We ran DFT (r2SCAN) on Hf2GaBi3 (P-4m2) and found that its density of states at the Fermi level with spin-orbit coupling is 0.32 per eV per atom. We ran r2SCAN+rVV10 on SnSb<sub>2</sub>Te<sub>3</sub> (P-3m1, No. 164) and found that its density of states at the Fermi level with spin-orbit coupling is 0.49 per eV per atom. We ran DFT (r2SCAN) on LiRe<sub>2</sub>O<sub>2</sub>F<sub>6</sub> (C2, No. 5) and found that its density of states at the Fermi level with spin-orbit coupling is 0.23 per eV per atom. We ran r2SCAN+rVV10 on Ba<sub>2</sub>GaSb<sub>2</sub> (C2/m, No. 12) and found that its density of states at the Fermi level with spin-orbit coupling is 0.60 per eV per atom. We ran DFT (r2SCAN) on CaMgAu<sub>4</sub>Sn<sub>2</sub> (R-3m, No. 166) and found that its density of states at the Fermi level with spin-orbit coupling is 0.31 per eV per atom. We ran DFT (r2SCAN) on ZrRh<sub>2</sub>Au (P4/mmm, No. 123) and found that its density of states at the Fermi level with spin-orbit coupling is 0.75 per eV per atom. When HfTi<sub>6</sub>Bi (Amm2, No. 38) is calculated with DFT (r2SCAN), the density of states at the Fermi level with spin-orbit coupling is 1.03 per eV per atom. We ran DFT (r2SCAN) on Au3Sb (Pnma) and found that its density of states at the Fermi level with spin-orbit coupling is 0.33 per eV per atom. When Ra<sub>4</sub>YbMn<sub>3</sub>O<sub>12</sub> (R-3m, No. 166) is calculated with r2SCAN+U, the density of states at the Fermi level with spin-orbit coupling is 0.20 per eV per atom. We ran r2SCAN+rVV10 on Ag2SbF8 (C2/m) and found that its density of states at the Fermi level with spin-orbit coupling is 0.11 per eV per atom. When ZrTa<sub>4</sub>Ir<sub>5</sub> (P4/mmm, No. 123) is calculated with DFT (r2SCAN), the density of states at the Fermi level with spin-orbit coupling is 0.80 per eV per atom and the atomization energy per atom with SOC is 7.43 eV per atom. We ran DFT (r2SCAN) on Ti<sub>2</sub>IrCu (Cmcm, No. 63) and found that its density of states at the Fermi level with spin-orbit coupling is 0.55 per eV per atom and its atomization energy per atom with SOC is 5.47 eV per atom. We ran r2SCAN+rVV10 on KTl2UTe4 (P2/m) and found that its density of states at the Fermi level with spin-orbit coupling is 0.57 per eV per atom. When TlCu<sub>4</sub>F<sub>7</sub> (Immm, No. 71) is calculated with r2SCAN+U, the density of states at the Fermi level with spin-orbit coupling is 0.38 per eV per atom. When PdPt<sub>3</sub>As (Cmcm, No. 63) is calculated with DFT (r2SCAN), the density of states at the Fermi level with spin-orbit coupling is 0.46 per eV per atom. When Rh7Ir3 (C2/m) is calculated with DFT (r2SCAN), the density of states at the Fermi level with spin-orbit coupling is 1.13 per eV per atom and the atomization energy per atom with SOC is 5.62 eV per atom. We ran DFT (r2SCAN) on NiPt<sub>3</sub>Ge<sub>2</sub> (Ibam, No. 72) and found that its density of states at the Fermi level with spin-orbit coupling is 0.18 per eV per atom. When Ba2PtAs2 (C2/m) is calculated with r2SCAN+rVV10, the density of states at the Fermi level with spin-orbit coupling is 0.39 per eV per atom. We ran r2SCAN+rVV10 on Na<sub>2</sub>LiInSb<sub>2</sub> (Ibam, No. 72) and found that its density of states at the Fermi level with spin-orbit coupling is 0.006 per eV per atom. When Th6BS5 (C2/m) is calculated with DFT (r2SCAN), the density of states at the Fermi level with spin-orbit coupling is 0.58 per eV per atom. We ran r2SCAN+rVV10 on Ag2MgAlTe4 (I-4) and found that its density of states at the Fermi level with spin-orbit coupling is 0.74 per eV per atom. We ran DFT (r2SCAN) on Hf2Fe2Si2C (C2/m) and found that its density of states at the Fermi level with spin-orbit coupling is 0.35 per eV per atom and its atomization energy per atom with SOC is 6.02 eV per atom. When Hf<sub>6</sub>CrSb<sub>2</sub> (P-62m, No. 189) is calculated with DFT (r2SCAN), the density of states at the Fermi level with spin-orbit coupling is 0.55 per eV per atom. We ran DFT (r2SCAN) on W6Mo5Cr (P-1) and found that its density of states at the Fermi level with spin-orbit coupling is 0.48 per eV per atom. We ran r2SCAN+rVV10 on Rb<sub>3</sub>MnSc<sub>3</sub>Te<sub>8</sub> (R-3m, No. 166) and found that its density of states at the Fermi level with spin-orbit coupling is 0.23 per eV per atom. When HfMnAs<sub>2</sub> (P-3m1, No. 164) is calculated with DFT (r2SCAN), the density of states at the Fermi level with spin-orbit coupling is 0.28 per eV per atom. When Ca<sub>3</sub>Pd<sub>7</sub>Sb<sub>4</sub> (C2/m, No. 12) is calculated with DFT (r2SCAN), the density of states at the Fermi level with spin-orbit coupling is 0.39 per eV per atom. When ordered Sr<sub>0.5</sub>Ca<sub>0.5</sub>PdSn<sub>2</sub> (Amm2, No. 38) is calculated with DFT (r2SCAN), the density of states at the Fermi level with spin-orbit coupling is 0.32 per eV per atom. We ran DFT (r2SCAN) on La<sub>6</sub>Mg<sub>23</sub>Te (Fm-3m, No. 225) and found that its density of states at the Fermi level with spin-orbit coupling is 0.59 per eV per atom. When Hf<sub>2</sub>ZrSn (Cmcm, No. 63) is calculated with DFT (r2SCAN), the density of states at the Fermi level with spin-orbit coupling is 0.50 per eV per atom. When ZrTa14Nb (Cmmm) is calculated with DFT (r2SCAN), the density of states at the Fermi level with spin-orbit coupling is 1.38 per eV per atom and the atomization energy per atom with SOC is 7.28 eV per atom. We ran DFT (r2SCAN) on Sc<sub>5</sub>WRu<sub>6</sub> (Cmmm, No. 65) and found that its density of states at the Fermi level with spin-orbit coupling is 0.43 per eV per atom and its atomization energy per atom with SOC is 5.91 eV per atom.